Computed values

1. perovskite SrHfS3: DFT-r2SCAN maximum polar-mode LO frequency ωLO 385 cm⁻¹
2. orthorhombic Bi2TiO5 (Cmc21, #36): DFT-r2SCAN maximum polar-mode LO frequency ωLO 872 cm⁻¹
3. monoclinic Cr2TiO8 (C2/c, #15): r²SCAN and r²SCAN+rVV10 maximum polar-mode LO frequency ωLO 1104 cm⁻¹
4. Li2C2O4 (P21/c): DFT-r2SCAN maximum polar-mode LO frequency ωLO 1785 cm⁻¹